First-principles data

r²SCAN run on LiLaO2 [P21/c, No. 14] finished: stiffness matrix element C44 = 41.0 GPa, stiffness matrix element C55 = 53.0 GPa, stiffness matrix element C66 = 60.6 GPa, stiffness matrix element C15 = 28.0 GPa, stiffness matrix element C25 = -7.7 GPa, stiffness matrix element C35 = -6.6 GPa
r²SCAN run on TaMnPt6 [P4/mmm] finished: slope of ln(magnetic moment) vs. ln(volume) = 0.19, modulus of hydrostatic compression = 249 GPa
r²SCAN run on Ni3AuN [Cmmm, No. 65] finished: reflectivity at 450 nm = 43 %, reflectivity at 550 nm = 43 %, reflectivity at 633 nm = 47 %, reflectivity at 650 nm = 48 %
r²SCAN run on CsNp(PO4)2 [P-3, No. 147] finished: formation energy from the elements = -2.69 eV atom⁻¹
MACE-MPA-0 (machine-learned potential) run on Na2Li2V4SeS7 [Cm] finished: enthalpy of mixing ΔH_mix from the P-3m1 end members NaLiV2S4 and NaLiV2Se4 = 5.625 meV atom⁻¹
HSE06 run on F-43m BAs(111)B on F-43m BeS(111)A, fit 4 (remark: not checked against measurements) finished: valence-band offset (BAs minus BeS) = 1.92 eV
r2SCAN+rVV10 run on Ba2Y2Bi2S [I4/mmm, No. 139] finished: size of the S NMR quadrupolar coupling CQ = 3.89 MHz, highest zero-field quadrupole resonance frequency of the S nuclei = 1.94 MHz
r²SCAN run on ScZrPd2 [Fm-3m, No. 225] finished: volume-normalised absorption cross-section of a small spherical particle in water over 400–700 nm = 29 μm²/μm³, volume-normalised absorption cross-section of a small spherical particle in water over 700–1350 nm = 6.0 μm²/μm³